Computed values

r2SCAN meta-GGA predicts that Au₄CdRb₄Tl in C2/m has a volume of the conventional unit cell of 719.8 Å³ and a number of formula units Z of 2.
DFT-LDA predicts that Mo2SSeTe2 in R3m has a unit cell volume (hexagonal axes, 18 atoms) of 379.8 Å³.
PET-OMAD-S (machine-learned potential) gives GeSn in P6₃mc a unit cell volume (4 atoms) of 114.0 Å³.
r2SCAN meta-GGA gives Mg₂Ni in C2/m a unit-cell volume of 98.38 Å³, a number of formula units Z of 2 and a volume per atom of 16.40 Å³.
AM05 gives Ga₃In₅S₈ in C2 a unit cell volume of 762.7 Å³, a number of formula units Z of 2 and a volume per atom of 23.83 Å³.
r²SCAN+rVV10 predicts that In₂Se₄Te in I4/m has a volume of the unit cell (14 atoms) of 398.7 Å³ and a volume per atom of 28.48 Å³.
r2SCAN meta-GGA predicts that N₂RhTi₄ in Cmcm has a unit cell volume of 343.6 Å³, a number of atoms in the cell of 28 and a volume per atom of 12.27 Å³.
HSEsol gives olivine Cd₂GeO₄ a unit cell volume of 374.6 Å³, a number of formula units Z of 4 and a volume per atom of 13.38 Å³.
r²SCAN+rVV10 gives HgInSr₂ in Fm-3m a volume of the unit cell (Z = 4) of 509.3 Å³.
r2SCAN meta-GGA gives Eu₂PdRh in Fm-3m a unit-cell volume of 356.0 Å³ and a number of formula units Z of 4.
SevenNet-l3i5 (machine-learned potential) gives Cu₂O₅Se₂Sr₃Y₂ in I4/mmm a volume of the unit cell (28 atoms) of 510.1 Å³.
HSE06 hybrid DFT gives rock-salt BaSe in Fm-3m a unit cell volume of 292.1 Å³ and a number of formula units Z of 4.
r2SCAN meta-GGA predicts that NpO₆Sc₂ in P4₂/mnm has a conventional cell volume of 229.5 Å³ and a number of formula units Z of 2.
DFT-LDA gives GePb₃Se₄ in I4/mmm a volume of the unit cell (Z = 2) of 414.6 Å³.
r2SCAN meta-GGA gives Re₄Si₂Tb in Cmmm a unit-cell volume (Z = 2) of 231.4 Å³ and a volume per atom of 16.53 Å³.
TPSS gives GaLi₅O₄ in P2/m a conventional cell volume of 83.51 Å³ and a number of formula units Z of 1.